First-principles data

BaSr2SiO5 (I4/mcm) was studied in r2SCAN, where its net moment per formula unit equals 0.00 μB.

Within PBEsol, MgTi4Co5 (P4/mmm) (remark: doubtful) is found to have a net moment per formula unit of 0.01 μB.

Within optB88-vdW+U, NpOSe (P4/nmm) (remark: doubtful: the cells may be in different spin or electronic states, so their differences needn't come from the stated change) is found to have a net moment per formula unit of 3.13 μB.

CaF6Sn (P-31c) was studied in r2SCAN+rVV10, where its net moment per formula unit equals 0.00 μB.

Within LDA, C3Mo2Zr (P6_3/mmc) is found to have a net moment per formula unit of 0.00 μB.

Within r2SCAN, Au2La2Y3 (C2/m) is found to have a net moment per formula unit of 0.00 μB.

Cu2FeS4Sn (I-42m) was studied in PBEsol (remark: not the ground state), where its net moment per formula unit equals 3.75 μB.

Within r2SCAN, Nd4Au5Zn3 (Pm) (remark: 4f moments left out) is found to have a net moment per formula unit of 0.00 μB.

spinel CdCr2O4 was studied in rSCAN (remark: other calculations of this phase find no net moment), where its net moment per formula unit equals 6.00 μB.

Within HSE06, Al3GaMn4Nb4Ru4 (P-43m) (remark: another spin order may be lower) is found to have a net moment per formula unit of 4.0 μB.

Within r2SCAN, rhombohedral BaCeO3 (R-3c) is found to have a net moment per formula unit of 0.00 μB.

Within r2SCAN+rVV10, Ti2Nb4Cd4Al2C3 (R-3m) is found to have a net moment per formula unit of 0.00 μB.

Within r2SCAN+rVV10, Ag3Cs2Cu3Ge8S24Si6 (P2) is found to have a net moment per formula unit of 0.00 μB.

Fe3InSn2 (Cmmm) was studied in HSE06 (remark: not the ground state), where its net moment per formula unit equals 8.06 μB.

Within HSE06, BaCo2O4 (P21/m) is found to have a net moment per formula unit of 0.00 μB.

FeGa2Sn (C222_1) was studied in r2SCAN (remark: the magnetic order is undecided), where its net moment per formula unit equals 1.8 μB.